First-principles data

PBEsol+D3 run on CN (space group Pnnm) finished: unit-cell volume = 48.67 Å³, number of formula units Z = 4
SevenNet-l3i5 (machine-learned potential) run on B4InN5 (space group #82) finished: unit-cell volume = 149.0 Å³, number of formula units Z = 2
PBEsol run on BiGaNb6 (space group #200) finished: unit-cell volume (Z = 1) = 142.2 Å³
LDA run on BrLi3O antiperovskite finished: unit-cell volume = 59.30 Å³, number of atoms in the cell = 5
MACE-MPA-0 (machine-learned potential) run on Al5MoNbPt (space group #25) finished: unit-cell volume = 121.7 Å³, number of formula units Z = 1, volume per atom = 15.22 Å³
r2SCAN run on N9Ra2Zr6 (space group #162) finished: unit-cell volume = 263.2 Å³, number of atoms in the cell = 17
r2SCAN+rVV10 run on Ac2Br2Ge (space group #166) finished: unit-cell volume (hexagonal axes) = 550.9 Å³, number of atoms in the cell = 15
SCAN run on BeGeNa2Sb2 (space group #156) finished: unit-cell volume = 153.0 Å³, number of formula units Z = 1
r2SCAN run on BiGaPd2Zr2 (space group #122) finished: unit-cell volume = 505.7 Å³, number of atoms in the cell = 24
r2SCAN+U run on O1-NiO2 (space group #164) finished: unit-cell volume = 30.81 Å³, number of atoms in the cell = 3
r2SCAN+rVV10 run on AlCuTe3Zn (space group #8) finished: unit-cell volume (Z = 2) = 328.9 Å³, volume per atom = 27.41 Å³
PET-OMAD-S (machine-learned potential) run on NiAs2 (space group C2/c) finished: unit-cell volume = 205.0 Å³, number of atoms in the cell = 12
MACE-MPA-0 (machine-learned potential) run on CCrNTi (space group #123) (remark: not the ground state) finished: unit-cell volume (4 atoms) = 35.76 Å³
HSE06 run on CuIr2Ru (space group #123) finished: unit-cell volume = 53.25 Å³, number of formula units Z = 1, volume per atom = 13.31 Å³
r2SCAN+rVV10 run on I2LaN2Nb (space group #107) finished: unit-cell volume = 306.2 Å³, number of formula units Z = 2, volume per atom = 25.52 Å³
LAK run on α-Cl3CsPb finished: unit-cell volume (Z = 1) = 186.6 Å³, volume per atom = 37.33 Å³
r2SCAN run on Ba3SnO5 (space group I4/mcm) finished: unit-cell volume = 664.9 Å³, number of atoms in the cell = 36
rev-vdW-DF2 run on Se4SnW (space group #10) finished: unit-cell volume = 143.8 Å³, number of formula units Z = 1
rev-vdW-DF2 run on InSiTe3 (space group #162) finished: unit-cell volume = 311.9 Å³, number of formula units Z = 2
MS2 run on Al3Ni2 (space group #194) finished: unit-cell volume (10 atoms) = 144.4 Å³
PET-OMAD-S+D3(BJ) (machine-learned potential) run on gamma-Ge3N4 (space group #227) finished: unit-cell volume (Z = 8) = 546.9 Å³, volume per atom = 9.767 Å³
PBE run on Cs4F12HgNi3 (space group #166) finished: unit-cell volume (hexagonal axes) = 1090 Å³, number of formula units Z = 3, volume per atom = 18.16 Å³
r2SCAN run on InLa2Ni4Si3 (space group #115) finished: unit-cell volume = 170.8 Å³, number of atoms in the cell = 10
r2SCAN+rVV10 run on La5Se7 (space group #12) finished: unit-cell volume (Z = 2) = 719.3 Å³